Calculated properties

At the DFT (r2SCAN) level, InGd$_{3}$Si in Cmmm shows a total magnetization per formula unit of 23.94 μ_B.
At the DFT (r2SCAN) level, Li$_{2}$SiAs$_{2}$ in P-4m2 shows a magnetic moment of 0.00 μB/formula unit.
At the DFT (r2SCAN) level, HfNp$_{2}$Na$_{2}$S$_{6}$ in C2/m shows a net moment of 8.00 μB/formula unit.